DFT results

Q: What does HSE06 with spin–orbit coupling give for electrons in BaSr2MgSi2O8 (space group P-3m1)?
A: The maximum PF/τ at 900 K with a Seebeck coefficient of at least 100 μV/K in magnitude is 15 ×10¹⁰ W/(m K² s).

Task: estimate the r2SCAN meta-GGA result for AgCuSr (space group P-6m2, #187) (remark: doubtful).
Answer: avg. Fermi velocity vF 6.980 10⁵ m/s

Task: estimate the r²SCAN+rVV10 result for ordered Hg0.5Cd0.5Se (space group P3m1, #156) (evaluated at temperature T = 300 K).
Answer: size of cubic forces relative to harmonic forces in per cent for classical thermal motion 27, four-phonon share of heat-carrying phonon scattering in per cent 48 and wave-like tunneling share of κL in percent 9

Q: What does r2SCAN meta-GGA give for In2IrNi (space group P4/mmm, #123)?
A: The lightness (L*) is 71, the CIE 1976 a* coordinate is 2, the color parameter b* is -2 and the chroma C* is 3.

Q: What does PET-OMAD-S (machine-learned potential) give for SnCd3Te4 (space group I-42m, #121) (cell parameters taken from Zn3SnTe4) (remark: without LO-TO splitting)?
A: The top zone-centre optical mode is 197 cm-1.

Task: estimate the DFT (PBEsol) result for a (001)-oriented surface of Ag2Mg4Ca (space group P4_2/mnm, #136) (9.1 Å thick).
Answer: specific surface energy 0.86 J/m2

Q: What does r²SCAN+rVV10 shifted to the HSE06 gap give for MgC2S2O6F6 (space group R-3, #148)?
A: The ordinary index no at 589 nm (E ⊥ c) is 1.52 and the refractive index nc at 589 nm is 1.47.

Q: What does HSE12s give for a (010)-oriented surface of Ba2SiO4 (space group P2_1/m, #11) (8.5 Å thick)?
A: The E_vac − E_CBM is 1.63 eV.